Simulation summary

| Crystal | Space group | System | Theory | Result |
|---|---|---|---|---|
| Cu2AlGaO4 | P-3m1 | 1 + 1 superlattice | DFT (PBEsol) | mean electron mass 0.54 electron masses |
| L12 VRh3 | - | uniaxial [111] strain of +1.5% | HSE06 hybrid DFT | lowest optical phonon at the zone centre (negative if imaginary) 91.81 cm⁻¹ |
| monoclinic trilithium tantalate | P2/c | - | r2SCAN meta-GGA | mean electron mass 3.70 electron masses |
| tetragonal Sr-Pt-In compound SrPtIn5 | P4/mmm | - | r2SCAN meta-GGA | plasma frequency 5.42 eV; rms Fermi velocity 9.50 ×10⁵ m/s; resistivity times mean free path 16.9 ×10⁻¹⁶ Ω m²; lowest plasma frequency 5.00 eV; highest plasma frequency 5.62 eV; resistivity times mean free path along best axis 15.7 ×10⁻¹⁶ Ω m² |